DFT results

Ba2Ti5O9 [Pmm2] / HSE06 / theoretical smallest valence-to-conduction band separation at the same k-point: 0.63 eV
ZnNi₉O₁₀ [P1̄] / r²SCAN+U / electron effective mass mn* (density of states): 0.33 m0 / effective conduction band density of states (300 K): 4.8e+18 per cm³ / spacing of the two lowest conduction bands in the spin channel of the CBM: 0.41 eV / valence-band hole effective mass: 2.7 m0 / m*_DOS,h: 7.4 m0 / Nv at room temperature: 5.1e+20 per cm³
CdZn₄Te₅ [P3m1], conduction electrons / r²SCAN+SOC / 600 K Seebeck coefficient when doped to 1e+18 carriers per cubic centimeter: -326 uV/K / 600 K Seebeck coefficient when doped to 1e+19 carriers per cubic centimeter: -159 uV/K / 600 K Seebeck coefficient when doped to 1e+20 carriers per cubic centimeter: -78 uV/K
Hf₃CrAl₃Ge₂ [P6̄2m] / r²SCAN / density of states at the Fermi energy including spin-orbit interaction: 0.62 per eV per atom
Ba₂BiO₄ [P1], hole transport / HSE06+SOC / 600 K Seebeck coefficient when doped to 1e+18 carriers per cubic centimeter: 389 uV/K / 600 K Seebeck coefficient when doped to 1e+19 carriers per cubic centimeter: 393 uV/K / 600 K Seebeck coefficient when doped to 1e+20 carriers per cubic centimeter: 199 uV/K / 600 K Seebeck coefficient when doped to 1e+21 carriers per cubic centimeter: 37 uV/K
Ca4S3 [R-3m] / rev-vdW-DF2 / barrier height for layer gliding: 5.06 meV/Å² / sliding energy barrier (higher value if there are two interlayer gaps): 5.06 meV/Å²
KSbS₂ [C2/c] / r²SCAN / shortest S–X distance (X in the first shell): 2.438 Å / longest center-to-vertex distance in the S coordination polyhedron: 2.773 Å
SrAu₂P₄ [Fddd], T/K = 300 / r²SCAN / wavenumber below which modes carry 50% of the heat in a polycrystal with 100 nm grains: 93 cm^-1 / wavenumber below which modes carry 90% of the heat in a polycrystal with 100 nm grains: 228 cm^-1